Calculations on YMnCoB2 [I-4m2] with DFT-r2SCAN yield a principal component of the electric field gradient at the cobalt site of 2.27 ×10²¹ V/m², a η of the EFG at Co of 0.00, a Co quadrupolar coupling constant CQ (absolute value) of 23.0 MHz, a highest nuclear quadrupole resonance frequency of cobalt of 4.93 MHz, a principal component of the electric field gradient at the boron site of 1.09 ×10²¹ V/m² and a η of the EFG at B of 0.38.
Calculations on intermetallic Ba₂Zn₃Sn₅ [Ibam] with DFT-r2SCAN yield a Sn 5p electron count per atom (filled states) of 3.3 and a Sn 5p-band center vs. EF (occupied states) of -2.86 eV.
With DFT-HSE06, we obtain for the cesium lead fluoride Cs₂PbF₆ [P3̄m1] (P = 4.5 GPa) a cell volume per atom of 17.9 A^3/atom.
With DFT-r2SCAN, we obtain for the magnesium zinc oxide Mg₂ZnO₃ [Cc] (remark: signs depend on the cell's orientation) a piezo coefficient d11 of 4.1 pC/N, a piezo coefficient d12 of -4.1 pC/N, a piezo coefficient d13 of 0.0 pC/N, a piezo coefficient d15 of 5.5 pC/N, a piezo coefficient d24 of 5.9 pC/N and a piezo coefficient d26 of -7.9 pC/N.
With DFT-HSE06, we obtain for a (100)-oriented surface of strontium tantalum oxide Sr₂TaO₄ [I4/mmm] (4.0-Å-thick slab) a DOS near EF (about ±0.2 eV) of 0.380 states/eV per atom.
Calculations on intermetallic WIr₂Zn₂ [Cmmm] with DFT-r2SCAN (remark: elastically unstable) yield a single-crystal elastic constant C11 of 419 GPa, a single-crystal elastic constant C12 of 125 GPa, a single-crystal elastic constant C13 of 85.6 GPa, a single-crystal elastic constant C22 of 251 GPa, a single-crystal elastic constant C23 of 111 GPa and a single-crystal elastic constant C33 of 376 GPa.
With DFT-r2SCAN, we obtain for the nickel zinc boride Ni₆ZnB₂ [Immm] a C_abs/V of a small sphere in water (400–700 nm) of 18 μm²/μm³ and a C_abs/V of a small sphere in water (700–1350 nm) of 4.2 μm²/μm³.
With r2SCAN + SOC, we obtain for C₅H₁₃Cl₃N₂Zn [P2₁] a r²SCAN bandgap including SOC of 5.75 eV.